crystal & symmetry & method & result \\
\hline
Rb$_3$Cr$_2$NpSe$_6$ & C2/m & r2SCAN+rVV10 & Bader volume averaged over Rb sites 27.1 Å^3; Bader volume averaged over Cr sites 11.6 Å^3; Bader volume averaged over Np sites 21.5 Å^3; Bader volume averaged over Se sites 32.5 Å^3 \\
KYW & C2/c & r2SCAN meta-GGA & Bader volume averaged over K sites 18.4 Å^3; Bader volume averaged over Y sites 12.2 Å^3; Bader volume averaged over W sites 9.2 Å^3; Bader volume averaged over O sites 13.6 Å^3 \\
ordered YSb$_{0.8}$P$_{0.2}$ & I4/mmm & r2SCAN+rVV10 & Bader volume averaged over Y sites 16.5 Å^3; Bader volume averaged over Sb sites 41.1 Å^3; Bader volume averaged over P sites 35.5 Å^3 \\
RbLu(SeO$_4$)$_2$ & P-3 & r2SCAN meta-GGA & Bader volume averaged over Rb sites 27.7 Å^3; Bader volume averaged over Lu sites 12.0 Å^3; Bader volume averaged over Se sites 8.5 Å^3; Bader volume averaged over O sites 18.1 Å^3 \\
LiSbP4O12 & C2/c & r2SCAN meta-GGA & Bader volume averaged over Li sites 3.0 Å^3; Bader volume averaged over Sb sites 15.6 Å^3; Bader volume averaged over P sites 2.8 Å^3; Bader volume averaged over O sites 16.0 Å^3 \\
Na$_3$Sr$_2$TaO$_6$ & C2/m & r2SCAN meta-GGA & Bader volume averaged over Na sites 8.9 Å^3; Bader volume averaged over Sr sites 16.6 Å^3; Bader volume averaged over Ta sites 9.2 Å^3; Bader volume averaged over O sites 17.0 Å^3 \\
BaNiGe$_3$ & I4mm & r2SCAN meta-GGA & Bader volume averaged over Ba sites 23.8 Å^3; Bader volume averaged over Ni sites 15.5 Å^3; Bader volume averaged over Ge sites 20.7 Å^3 \\
Y$_3$ScTe$_6$ & R-3 & r2SCAN+rVV10 & Bader volume averaged over Y sites 17.3 Å^3; Bader volume averaged over Sc sites 11.7 Å^3; Bader volume averaged over Te sites 47.0 Å^3 \\
Ti$_2$VSbN & Cmcm & r2SCAN meta-GGA & Bader volume averaged over Ti sites 10.8 Å^3; Bader volume averaged over V sites 12.2 Å^3; Bader volume averaged over Sb sites 27.5 Å^3; Bader volume averaged over N sites 11.4 Å^3 \\
Nd$_3$NbO$_7$ & Pnma & r2SCAN meta-GGA & Bader volume averaged over Nd sites 16.7 Å^3; Bader volume averaged over Nb sites 8.9 Å^3; Bader volume averaged over O sites 14.4 Å^3 \\
monoclinic Mg2 Rb3 Se6 U1 & C2/m & r2SCAN+rVV10 & Bader volume averaged over Rb sites 27.6 Å^3; Bader volume averaged over Mg sites 6.4 Å^3; Bader volume averaged over U sites 19.7 Å^3; Bader volume averaged over Se sites 37.2 Å^3 \\
RbTlNiCl$_6$ & P312 & r2SCAN+U+rVV10 & Bader volume averaged over Rb sites 28.5 Å^3; Bader volume averaged over Tl sites 17.7 Å^3; Bader volume averaged over Ni sites 10.2 Å^3; Bader volume averaged over Cl sites 31.0 Å^3 \\